compound, symmetry, theory, Rashba coefficient of the conduction edge in r2SCAN [eV Å], share of the conduction edge's spins on one axis in r2SCAN [%], overall share of the conduction edge's spins on one axis in r2SCAN [%], valley splitting of the valence edge in r2SCAN [meV]
CuSbTe2, "P63mc, no. 186", r²SCAN with spin-orbit coupling, 2.35, 50, 50, 0.000
BiReO4(TeO3), "P21, no. 4", r²SCAN with spin-orbit coupling, 0.52, 100, 100, 0.000
CdAs2, "I4122, no. 98", r²SCAN with spin-orbit coupling, 0.12, 84, 84, 0.000
BiGaO3, "Cm, no. 8", r²SCAN with spin-orbit coupling, 0.36, 77, 77, 0.000
PbHfO3, "R3c, no. 161", r²SCAN with spin-orbit coupling, 0.34, 71, 55, 0.000